Simulation summary

orthorhombic AgAu5 (Amm2, No. 38) by DFT (r2SCAN) → permittivity at 633 nm (ε1) -11, permittivity at 633 nm (ε2) 3.1
ScPd4CuGa2 (P4/mmm) by DFT (r2SCAN) → permittivity at 633 nm (ε1) 3.5, permittivity at 633 nm (ε2) 16
orthorhombic Al4IrPdSc2 (Amm2, No. 38) by DFT (r2SCAN) → permittivity at 633 nm (ε1) -2.5, permittivity at 633 nm (ε2) 17
ScZr2 (C2/c) by DFT (r2SCAN) → permittivity at 633 nm (ε1) -1.9, permittivity at 633 nm (ε2) 27
La2RhPd3Sn4 (P-4m2) by DFT (r2SCAN) → permittivity at 633 nm (ε1) -4.9, permittivity at 633 nm (ε2) 14
ZrVP (P4/nmm) by DFT (r2SCAN) → permittivity at 633 nm (ε1) 1.7, permittivity at 633 nm (ε2) 23
orthorhombic IrNiW2 (Pmm2, No. 25) by DFT (r2SCAN) → permittivity at 633 nm (ε1) 4.7, permittivity at 633 nm (ε2) 23
tetragonal Ba4FSn2 (I4/mmm, No. 139) by DFT (r2SCAN) → permittivity at 633 nm (ε1) 2.0, permittivity at 633 nm (ε2) 10
tetragonal CoCrRh2 (I4/mmm, No. 139) by DFT (r2SCAN) → permittivity at 633 nm (ε1) -13, permittivity at 633 nm (ε2) 32
tetragonal AuCu5 (P4/mmm, No. 123) by DFT (r2SCAN) → permittivity at 633 nm (ε1) -10, permittivity at 633 nm (ε2) 9.1
B19 MoRh by DFT (r2SCAN) → permittivity at 633 nm (ε1) 11, permittivity at 633 nm (ε2) 36
orthorhombic Al4Pd2Sc (Pnma, No. 62) by DFT (r2SCAN) → permittivity at 633 nm (ε1) -2.7, permittivity at 633 nm (ε2) 17
monoclinic AsBaBiPt2 (P2_1/m, No. 11) by DFT (r2SCAN) → permittivity at 633 nm (ε1) -1.4, permittivity at 633 nm (ε2) 12
tetragonal GaIr4La2Sb3 (P-4m2, No. 115) by DFT (r2SCAN) → permittivity at 633 nm (ε1) 2.7, permittivity at 633 nm (ε2) 13
rhombohedral GaMn2Pd4Sn (R-3m, No. 166) by DFT (r2SCAN) → permittivity at 633 nm (ε1) -4.7, permittivity at 633 nm (ε2) 7.9
NiIr2Pt (I-4m2) by DFT (r2SCAN) → permittivity at 633 nm (ε1) -23, permittivity at 633 nm (ε2) 42
LaOs2Si2 (I4/mmm) by DFT (r2SCAN) → permittivity at 633 nm (ε1) 5.2, permittivity at 633 nm (ε2) 9.1
tetragonal Al3Cu4GaLa2 (P-4m2, No. 115) by DFT (r2SCAN) → permittivity at 633 nm (ε1) -2.2, permittivity at 633 nm (ε2) 13
tetragonal Al2BaNi2 (P4/nmm, No. 129) by DFT (r2SCAN) → permittivity at 633 nm (ε1) -7.7, permittivity at 633 nm (ε2) 14
tetragonal Al5HfPt (P4/mmm, No. 123) by DFT (r2SCAN) → permittivity at 633 nm (ε1) -2.1, permittivity at 633 nm (ε2) 20
orthorhombic Au5Pd6Zn (Cmmm, No. 65) by DFT (r2SCAN) → permittivity at 633 nm (ε1) -9.8, permittivity at 633 nm (ε2) 18
orthorhombic C2GaTi4 (Cmcm, No. 63) by DFT (r2SCAN) → permittivity at 633 nm (ε1) 7.3, permittivity at 633 nm (ε2) 17
hexagonal SnTi5 (P-62m, No. 189) by DFT (r2SCAN) → permittivity at 633 nm (ε1) -1.8, permittivity at 633 nm (ε2) 22
tetragonal Au6CuPt (P4/mmm, No. 123) by DFT (r2SCAN) → permittivity at 633 nm (ε1) -8.7, permittivity at 633 nm (ε2) 11